Simulation summary

According to r2SCAN+rVV10, Ba11Sb10 (Immm, No. 71) has a total spin moment of 0.00 μB/formula unit.
At the r2SCAN+rVV10 level, hexagonal WC (P-6m2) shows a total spin moment of 0.00 μB/formula unit.
At the DFT-r2SCAN level, PtBa3 (Cmmm, No. 65) shows a total spin moment of 0.00 μB/formula unit.
According to AM05+U, VSrO3 (P21/m, No. 11) has a total spin moment of 1.0 μB/formula unit.